Computed values

YSeCl (Pmmn) | LDA | unit-cell volume (6 atoms): 159.1 Å³
CoFCl (P21/m) | LDA (remark: doubtful: it relaxed to a cell whose proportions differ from the given one's by over 8%) | unit cell volume (Z = 2): 84.23 Å³ | volume per atom: 14.04 Å³
rhombohedral Pb3Sn2S3Se2 (R3m) | PBEsol | conventional cell volume (hexagonal axes): 777.4 Å³ | number of formula units Z: 3 | volume per atom: 25.91 Å³
triclinic RbPH (P1) | r2SCAN+rVV10 | unit cell volume (Z = 2): 166.4 Å³ | volume per atom: 27.73 Å³
AlRuO4 (P2/c) | r2SCAN+U | unit cell volume: 115.7 Å³ | number of atoms in the cell: 12
tetragonal Sc2TiFeRh4B2 (P4/mbm) | r²SCAN | volume of the conventional unit cell (Z = 2): 257.8 Å³
tetragonal Rb3NbTe4 (rubidium niobium telluride) (P-421c) | r2SCAN+rVV10 | cell volume V: 673.4 Å³ | number of atoms in the cell: 16
rhombohedral Al7P4Sb3 (R3) | revTPSS | volume of the conventional unit cell (hexagonal axes): 1005 Å³ | number of atoms in the cell: 42
Ti (P6/mmm) | HSE06 | volume of the conventional unit cell: 50.76 Å³ | number of atoms in the cell: 3
orthorhombic Fe3CoPt3Ni5 intermetallic (Pmm2) | PET-OMat-S (machine-learned potential) | volume of the conventional unit cell: 148.6 Å³ | number of formula units Z: 1
rhombohedral CIN (R3m) | vdW-DF2 | unit cell volume (hexagonal axes, 9 atoms): 248.6 Å³ | volume per atom: 27.62 Å³
tetragonal lead titanium oxide | PET-MAD-S 1.6 (machine-learned potential) (remark: doubtful: it relaxed to a cell whose proportions differ from the given one's by over 8%) | volume of the unit cell (5 atoms): 65.34 Å³